half-Heusler TaIrSn, temperature: 300; Boltzmann equation in r2SCAN; average lattice thermal conductivity at room temperature (r2SCAN): 21.5 W m-1 K-1; smallest principal value of the lattice thermal conductivity tensor at room temperature from the Boltzmann transport equation with r²SCAN: 21.47 W m-1 K-1; κL,max/κL,min at room temperature (r2SCAN, BTE): 1.00; mean relative phonon linewidth at room temperature (BTE, r2SCAN): 0.31 %; off-diagonal fraction κOD/κL at room temperature (BTE, r2SCAN): 0.28 %
bismuth indate (R3c), temperature: 300; Boltzmann equation in r2SCAN; average lattice thermal conductivity at room temperature (r2SCAN): 3.97 W m-1 K-1; smallest principal value of the lattice thermal conductivity tensor at room temperature from the Boltzmann transport equation with r²SCAN: 3.91 W m-1 K-1; κL,max/κL,min at room temperature (r2SCAN, BTE): 1.04; mean relative phonon linewidth at room temperature (BTE, r2SCAN): 4.44 %; off-diagonal fraction κOD/κL at room temperature (BTE, r2SCAN): 11.41 %